DFT results

Formula, Symmetry, Theory, Result
TlOF, #62, DFT-r2SCAN, volume of the conventional unit cell (12 atoms) 149.5 Å³
Mn₂Ni₃Sb₂ (manganese nickel antimonide), #115, DFT-r2SCAN, cell volume V 106.2 Å³; number of atoms in the cell 7
SrCd₂F₆ (strontium cadmium fluoride), #162, PET-MAD-S 1.6+D3(BJ) (machine-learned potential), cell volume (9 atoms) 148.4 Å³
TiPt₉In₂ intermetallic, #123, DFT-r2SCAN, unit cell volume 189.5 Å³; number of atoms in the cell 12; volume per atom 15.79 Å³
Pd₂Si₃ (palladium silicide), #194, DFT (LDA), cell volume V (10 atoms) 153.0 Å³
VRu, P4/mmm, revTPSS, unit-cell volume (2 atoms) 26.37 Å³
SnGeSi₆O₁₆, #5, rigid-ion Morse (force field), unit cell volume 711.8 Å³; number of formula units Z 2
MgTa₂Pt₂Sn intermetallic, #115, DFT-r2SCAN, volume of the unit cell (Z = 1) 118.5 Å³; volume per atom 19.75 Å³
double perovskite ReFeSr₂O₆, #87, PET-OMat-S (machine-learned potential), volume of the unit cell (Z = 2) 258.0 Å³; volume per atom 12.90 Å³
CaLaFe₂O₆ (calcium lanthanum iron oxide), #31, DFT-r2SCAN, cell volume V (Z = 2) 227.0 Å³; volume per atom 11.35 Å³
Pt₂ZrSSe₅, #156, r²SCAN+D3(BJ), unit-cell volume (9 atoms) 198.9 Å³; volume per atom 22.10 Å³
B2 AuY, -, PET-MAD-S 1.6 (machine-learned potential), unit cell volume (2 atoms) 46.61 Å³; volume per atom 23.31 Å³
Sc₂GeTe, #187, r²SCAN+rVV10, unit-cell volume (Z = 1) 94.68 Å³
ErAu₄ intermetallic, #87, DFT-r2SCAN, unit-cell volume 189.7 Å³; number of formula units Z 2; volume per atom 18.97 Å³
PdRhIn₂ intermetallic, #123, DFT-PBEsol, conventional cell volume (4 atoms) 66.69 Å³
Sc₃TiPd₁₂ intermetallic, #164, DFT-r2SCAN, unit cell volume (16 atoms) 247.8 Å³; volume per atom 15.49 Å³
WO₂ (tungsten oxide), #15, r²SCAN+D3(BJ), volume of the conventional unit cell 132.0 Å³; number of formula units Z 4
Na₂AgCeBr₈ (sodium silver cerium bromide), #2, r²SCAN+rVV10, unit cell volume 369.0 Å³; number of atoms in the cell 12
MgCoRhSi (magnesium cobalt rhodium silicide), #216, DFT-r2SCAN, cell volume V (16 atoms) 199.0 Å³
BiSbTe2S, R3m, HSE06+D3, "unit cell volume (hexagonal axes, Z = 3) 428.4 Å³"
Co₄PdPt₄Ni₄ intermetallic, #87, DFT-PBEsol, volume of the conventional unit cell (Z = 2) 320.5 Å³
LiAgZnSiSe3Te, P1, MACE-MPA-0 (machine-learned potential), cell volume V 204.4 Å³; number of atoms in the cell 8
SrCa₃Ni₁₃ intermetallic, #160, DFT-r2SCAN, "conventional cell volume (hexagonal axes, Z = 3) 772.6 Å³"
Zn₂AuPtSr₂Si₄, #21, OFR2, cell volume V (Z = 2) 369.9 Å³; volume per atom 18.49 Å³
Co7Cu, Fm-3m, DFT-r2SCAN, cell volume V (32 atoms) 348.6 Å³; volume per atom 10.89 Å³
CsNdTa₂O₇ (cesium neodymium tantalum oxide), #123, DFT-r2SCAN, unit cell volume (Z = 1) 171.5 Å³; volume per atom 15.59 Å³
VNICl₃, #2, r²SCAN+D4, conventional cell volume (12 atoms) 315.8 Å³
μ-phase Ni₆Ta₇, -, DFT-r2SCAN, unit cell volume (hexagonal axes) 557.4 Å³; number of formula units Z 3
TiMoS4, Pm, optB88-vdW, conventional cell volume 112.1 Å³; number of atoms in the cell 6; volume per atom 18.68 Å³
Cd₃HgS₂Te₂, #156, DFT-PBEsol, unit cell volume 235.9 Å³; number of formula units Z 1
NaSr₁₅Cu₈O₂₄ (sodium strontium copper oxide), #5, r²SCAN+U, cell volume V (Z = 2) 1381 Å³
C₈H₁₄N₁₈, #14, r²SCAN+rVV10, cell volume 744.0 Å³; number of atoms in the cell 80; volume per atom 9.300 Å³